Simulation summary

Formula; Symmetry; Method; Result
Pd8Co; #139; DFT-r2SCAN; volume of the conventional unit cell (Z = 2) 263.3 Å³
Li2CdSiSe2STe; Cm; DFT-PBEsol; "volume of the conventional unit cell 382.6 Å³; number of atoms in the cell 16; volume per atom 23.91 Å³"
Mg2H2SnO5; #44; PBE+D3(BJ); "volume of the conventional unit cell 562.8 Å³; number of formula units Z 4"
Cu2PdO3; C2/c; r2SCAN+U; "volume of the conventional unit cell 272.4 Å³; number of formula units Z 4"
ScGaLa2O6; #123; DFT (LDA); "volume of the conventional unit cell (10 atoms) 120.2 Å³; volume per atom 12.02 Å³"
ZnPb2HgTe4; #12; PET-OMat-S (machine-learned potential); "volume of the conventional unit cell 492.4 Å³; number of formula units Z 2; volume per atom 30.78 Å³"
Zr3TaC4; #221; r2SCAN-L; volume of the conventional unit cell (Z = 1) 100.1 Å³
Si; #206; TM; "volume of the conventional unit cell 283.8 Å³; number of atoms in the cell 16"
Nb2Co; I4/mcm; MS-B86bl; "volume of the conventional unit cell 183.4 Å³; number of formula units Z 4"
Zn3SSeTe; #156; Stillinger-Weber (force field); "volume of the conventional unit cell (Z = 2) 285.6 Å³; volume per atom 23.80 Å³"
Bi4Mg5Ca; #164; DFT-r2SCAN; "volume of the conventional unit cell (Z = 1) 289.3 Å³; volume per atom 28.93 Å³"
NbMo5; Cmmm; DFT-r2SCAN; "volume of the conventional unit cell (12 atoms) 191.8 Å³; volume per atom 15.98 Å³"
Hf4CN3; #38; DFT-r2SCAN; "volume of the conventional unit cell 195.1 Å³; number of atoms in the cell 16"
Ga7Ge2; #12; DFT-r2SCAN; volume of the conventional unit cell (144 atoms) 2902 Å³
VO2; #15; DFT-r2SCAN; "volume of the conventional unit cell 283.7 Å³; number of formula units Z 8"
UGa2BaI8; #10; r2SCAN+U; "volume of the conventional unit cell 565.7 Å³; number of formula units Z 1"
GaAlHgSe2Te2; #5; DFT-HSE06; "volume of the conventional unit cell (14 atoms) 415.0 Å³; volume per atom 29.65 Å³"
InGa4AlN6; P3; r2SCAN+D3(BJ); volume of the conventional unit cell (Z = 1) 143.1 Å³
SnZrLaKO6; #82; DFT-PBEsol; "volume of the conventional unit cell 268.9 Å³; number of formula units Z 2; volume per atom 13.45 Å³"
Bi2Ba2O5; #14; MACE-MPA-0 (machine-learned potential); "volume of the conventional unit cell 362.8 Å³; number of atoms in the cell 18; volume per atom 20.16 Å³"
Sn2TiZr5; #6; BEEF-vdW; "volume of the conventional unit cell 175.5 Å³; number of formula units Z 1"
ZnCdMg2Se3S; #38; DFT-PBEsol; volume of the conventional unit cell (16 atoms) 396.3 Å³
ZnMg2O3; #164; MACE-MPA-0 (machine-learned potential); volume of the conventional unit cell (6 atoms) 58.97 Å³
PdBe5; #216; DFT-r2SCAN; "volume of the conventional unit cell 213.4 Å³; number of atoms in the cell 24"